With DFT (r2SCAN), we obtain for the (010) surface of Sr3CuIrO6 (space group C2/c) (ending in Sr2O2 over Sr) a tensile surface stress averaged over directions of 2.0 N/m.
Calculations on a (100)-oriented AlAg₂BO₄ surface (space group I-4, tetragonal) (O termination above O) with DFT (r2SCAN) yield a tensile surface stress averaged over directions of 1.9 N/m.
With DFT (r2SCAN), we obtain for a (101)-oriented Au₂Sr surface (space group Imma, orthorhombic) (2 Au termination above Sr) a tensile surface stress averaged over directions of 0.6 N/m.
With DFT (r2SCAN), we obtain for a (103)-oriented Al₄Cr₃ surface (space group I4/mmm, tetragonal) (half a plane of Cr termination above Cr and Al) a tensile surface stress averaged over directions of 1.3 N/m.
Calculations on a (001)-oriented V₅Te₈ surface (space group C2/m, monoclinic) (half a plane of V termination above Te) with r2SCAN+rVV10 yield a tensile surface stress averaged over directions of 0.0 N/m.
Calculations on a (001)-oriented Ni₂SrSb₂ surface (space group I4/mmm, tetragonal) (half a plane of Sr termination above Sb) with DFT (r2SCAN) yield a tensile surface stress averaged over directions of 0.9 N/m.
Calculations on a (110)-oriented AlNi₉B₈ surface (space group Cmcm, orthorhombic) (B termination above Ni₃B₂) with DFT (r2SCAN) yield a tensile surface stress averaged over directions of 4.3 N/m.
With DFT (r2SCAN), we obtain for a (101)-oriented TaBa₂O₄ surface (space group I4/mmm, tetragonal) (half a plane of O termination above Ba) a tensile surface stress averaged over directions of 1.6 N/m.
Calculations on a (101)-oriented Cr₄Sc₂Si₅ surface (space group Ibam, orthorhombic) (Si termination above Sc) with DFT (r2SCAN) yield a tensile surface stress averaged over directions of 0.4 N/m.
With DFT (r2SCAN), we obtain for the (101) surface of SrCd2 (space group Imma) (ending in 2 Cd over Sr) a tensile surface stress averaged over directions of -0.3 N/m.
With DFT (r2SCAN), we obtain for a (001)-oriented Mn₂BaP₂ surface (space group I4/mmm, tetragonal) (half a plane of Ba termination above P) (remark: The ionisation energy lies outside the usual range, so it may be wrong) a tensile surface stress averaged over directions of 0.1 N/m.
Calculations on the (0001) surface of SrPt2Al (space group R-3m) (ending in half a plane of Al over Sr) with DFT (r2SCAN) yield a tensile surface stress averaged over directions of 1.9 N/m.
Calculations on a (0001)-oriented V₂Ca₂SrO₈ surface (space group R-3, rhombohedral) (Ca termination above 3 O) with DFT (r2SCAN) yield a tensile surface stress averaged over directions of -0.2 N/m.
Calculations on a (001)-oriented MnLaTeO₆ surface (space group C2/c, monoclinic) (half a plane of La termination above O) with r2SCAN+U yield a tensile surface stress averaged over directions of -1.4 N/m.
Calculations on a (10-11)-oriented rhombohedral NiLaO₃ surface (half a plane of LaO termination above O) with DFT (r2SCAN) yield a tensile surface stress averaged over directions of 0.3 N/m.
With DFT (r2SCAN), we obtain for the (101) surface of MnGaAl (space group P42/mmc) (ending in half a plane of Ga over Mn) a tensile surface stress averaged over directions of 0.0 N/m.
With DFT (r2SCAN), we obtain for the (010) surface of CsB9H14 (space group P-1) (ending in H over BH2) a tensile surface stress averaged over directions of 0.0 N/m.
Calculations on a (01-12)-oriented rhombohedral Ni₃S₂ surface (half a plane of S termination above Ni) with DFT (r2SCAN) yield a tensile surface stress averaged over directions of 0.5 N/m.
Calculations on a (110)-oriented B1 ThC surface (half a plane of ThC termination above ThC) with DFT (r2SCAN) yield a tensile surface stress averaged over directions of 1.1 N/m.
With DFT (r2SCAN), we obtain for a (10-10)-oriented CrAg₂O₂ surface (space group P-3m1, trigonal) (AgO termination above Cr) a tensile surface stress averaged over directions of 0.7 N/m.
With r2SCAN+rVV10, we obtain for a (103)-oriented Y₂Se₃ surface (space group Fddd, orthorhombic) (Y₂Se₃ termination above Y₂Se₃) a tensile surface stress averaged over directions of 0.6 N/m.
With DFT (r2SCAN), we obtain for a (101)-oriented MnCu₂AgSe₄ surface (space group I-42m, tetragonal) (half a plane of Ag termination above Se) a tensile surface stress averaged over directions of 0.1 N/m.
With DFT (r2SCAN), we obtain for the (011) surface of YCu2 (space group Imma) (ending in YCu over Cu) a tensile surface stress averaged over directions of 0.6 N/m.
With r2SCAN+rVV10, we obtain for a (011)-oriented SnBaS₃ surface (space group Pnma, orthorhombic) (Ba termination above S) a tensile surface stress averaged over directions of 0.0 N/m.